Within r²SCAN, CaAl (space group Cmcm) is found to have a unit cell volume (8 atoms) of 219.8 Å³.
Within PBEsol, MnNbCo4 (space group F-43m) is found to have a cell volume (Z = 4) of 281.8 Å³.
Within r²SCAN, NaAgS (space group P4/nmm) is found to have a unit cell volume (6 atoms) of 117.6 Å³.
RbFeCl3 (space group P63/mmc) was studied in r²SCAN, where its unit-cell volume equals 257.8 Å³, its number of atoms in the cell equals 10 and its volume per atom equals 25.78 Å³.
HfNi4Au (space group F-43m) was studied in r2SCAN+rVV10, where its unit cell volume (24 atoms) equals 304.1 Å³ and its volume per atom equals 12.67 Å³.
Within PET-OMat-S (machine-learned potential), Mn3Pd3AsP2 (space group P-6) is found to have a unit cell volume (9 atoms) of 132.4 Å³ and a volume per atom of 14.71 Å³.
Within r²SCAN, NaSiBO4 (space group P63) is found to have a unit cell volume (Z = 6) of 429.7 Å³.
body-centered tetragonal indium was studied in PBE, where its cell volume V (2 atoms) equals 55.03 Å³.
Ag2Ni3As (space group R-3m) was studied in r²SCAN, where its unit cell volume (hexagonal axes) equals 242.5 Å³ and its number of formula units Z equals 3.
blue gold (AuIn2) was studied in PET-MAD-S 1.6 (machine-learned potential), where its conventional cell volume equals 284.1 Å³ and its number of formula units Z equals 4.
ordered Zr0.25Ti0.75O2 (space group C222) was studied in GFN1-xTB (tight binding), where its unit cell volume (24 atoms) equals 259.9 Å³.
Hf3CS3 (space group R3m) was studied in r²SCAN, where its unit-cell volume (hexagonal axes, 21 atoms) equals 378.6 Å³.
Within HSE06+D3, C7H3F2N (space group P21/m) is found to have a volume of the conventional unit cell (26 atoms) of 304.2 Å³.
SrRu2O6 (space group P-31m) was studied in r²SCAN, where its unit cell volume equals 122.3 Å³, its number of formula units Z equals 1 and its volume per atom equals 13.59 Å³.
Within PBEsol, LiMgP (space group P4/nmm) is found to have a cell volume (6 atoms) of 94.08 Å³ and a volume per atom of 15.68 Å³.
Cd5Cu (space group P4/mmm) was studied in HSE06 (remark: doubtful: it relaxed to a cell whose proportions differ from the given one's by over 8%), where its cell volume (Z = 1) equals 120.5 Å³ and its volume per atom equals 20.09 Å³.
Within r²SCAN, Li2FeO3 (space group C2/m) is found to have a conventional cell volume of 98.16 Å³, a number of atoms in the cell of 12 and a volume per atom of 8.180 Å³.
Sc3Ti5N8 (space group R-3m) was studied in r²SCAN, where its unit cell volume (hexagonal axes) equals 483.8 Å³, its number of atoms in the cell equals 48 and its volume per atom equals 10.08 Å³.
Within r²SCAN, scandium niobate (space group C2/c) is found to have a unit cell volume of 263.2 Å³, a number of atoms in the cell of 24 and a volume per atom of 10.97 Å³.
La3AgAu (space group Cmcm) was studied in BEEF-vdW, where its unit cell volume equals 602.2 Å³, its number of atoms in the cell equals 20 and its volume per atom equals 30.11 Å³.
gallium arsenide was studied in PBE, where its unit-cell volume (8 atoms) equals 192.0 Å³ and its volume per atom equals 24.00 Å³.
WRuP (space group Pnma) was studied in r²SCAN, where its volume of the conventional unit cell equals 161.2 Å³ and its number of formula units Z equals 4.
Within r2SCAN+rVV10, ZnZrTe3 (space group Pm) is found to have a unit cell volume (Z = 16) of 2364 Å³.
HfVS2Se2 (space group Cm) was studied in r2SCAN+D3(BJ)-ATM, where its unit cell volume equals 260.2 Å³, its number of atoms in the cell equals 12 and its volume per atom equals 21.68 Å³.